Simulation summary

TlAgMg2F6 (space group Fm-3m, cubic) by DFT (r2SCAN) => mean Bader atomic volume of thallium 22.2 Å3, mean Bader atomic volume of silver 19.2 Å3, mean Bader atomic volume of magnesium 4.5 Å3, mean Bader atomic volume of fluorine 12.9 Å3
Ca2Ag (space group P-62m, hexagonal) by DFT (r2SCAN) => mean Bader atomic volume of calcium 18.3 Å3, mean Bader atomic volume of silver 55.1 Å3
Mg6RhBi2 (space group Immm, orthorhombic) by r²SCAN+rVV10 => mean Bader atomic volume of magnesium 8.5 Å3, mean Bader atomic volume of rhodium 58.2 Å3, mean Bader atomic volume of bismuth 57.8 Å3
Nb6Ru5Ir (space group Cm, monoclinic) by DFT (r2SCAN) => mean Bader atomic volume of niobium 13.2 Å3, mean Bader atomic volume of ruthenium 18.1 Å3, mean Bader atomic volume of iridium 20.5 Å3
ScIrGe (space group Pnma, orthorhombic) by DFT (r2SCAN) => mean Bader atomic volume of scandium 10.6 Å3, mean Bader atomic volume of iridium 23.3 Å3, mean Bader atomic volume of germanium 16.0 Å3
HfZrCu (space group P4/mmm) by DFT (r2SCAN) => mean Bader atomic volume of hafnium 18.9 Å3, mean Bader atomic volume of zirconium 17.6 Å3, mean Bader atomic volume of copper 19.3 Å3
C10H14Cd2Cl4CuN4O8 (space group P-1, triclinic) by r²SCAN+rVV10 => mean Bader atomic volume of copper 9.5 Å3, mean Bader atomic volume of cadmium 15.6 Å3, mean Bader atomic volume of carbon 8.4 Å3, mean Bader atomic volume of oxygen 17.3 Å3, mean Bader atomic volume of nitrogen 13.3 Å3, mean Bader atomic volume of hydrogen 3.5 Å3
Ca2CrTaO6 (space group I4/m, tetragonal) by r²SCAN+U => mean Bader atomic volume of calcium 11.8 Å3, mean Bader atomic volume of chromium 7.4 Å3, mean Bader atomic volume of tantalum 8.7 Å3, mean Bader atomic volume of oxygen 12.6 Å3
La2In5Ge (space group Pbam) by DFT (r2SCAN) => mean Bader atomic volume of lanthanum 23.3 Å3, mean Bader atomic volume of indium 27.2 Å3, mean Bader atomic volume of germanium 27.3 Å3
C12H8Cl4N2 (space group C2/c, monoclinic) by r²SCAN+rVV10 => mean Bader atomic volume of carbon 9.5 Å3, mean Bader atomic volume of hydrogen 4.7 Å3, mean Bader atomic volume of nitrogen 16.0 Å3, mean Bader atomic volume of chlorine 28.0 Å3
C17H16N2O4 (space group P-1, triclinic) by r²SCAN+rVV10 => mean Bader atomic volume of carbon 9.4 Å3, mean Bader atomic volume of hydrogen 6.1 Å3, mean Bader atomic volume of oxygen 15.9 Å3, mean Bader atomic volume of nitrogen 13.1 Å3
La2Ru2Al (space group Immm, orthorhombic) by DFT (r2SCAN) => mean Bader atomic volume of lanthanum 22.4 Å3, mean Bader atomic volume of ruthenium 26.8 Å3, mean Bader atomic volume of aluminum 11.3 Å3
C16H20Mo6N6O22Zn (space group P-1) by r²SCAN+rVV10 => mean Bader atomic volume of zinc 8.8 Å3, mean Bader atomic volume of molybdenum 9.2 Å3, mean Bader atomic volume of carbon 10.4 Å3, mean Bader atomic volume of oxygen 15.4 Å3, mean Bader atomic volume of nitrogen 12.4 Å3, mean Bader atomic volume of hydrogen 4.1 Å3
KFeP (space group P4/nmm, tetragonal) by r²SCAN+rVV10 => mean Bader atomic volume of potassium 37.2 Å3, mean Bader atomic volume of iron 12.2 Å3, mean Bader atomic volume of phosphorus 29.1 Å3
EuAtBr (space group Pnma) by r²SCAN+rVV10 => mean Bader atomic volume of europium 21.7 Å3, mean Bader atomic volume of astatine 46.0 Å3, mean Bader atomic volume of bromine 32.5 Å3
Co2ZrGe (space group Fm-3m, cubic) by DFT (r2SCAN) => mean Bader atomic volume of cobalt 13.2 Å3, mean Bader atomic volume of zirconium 12.5 Å3, mean Bader atomic volume of germanium 16.1 Å3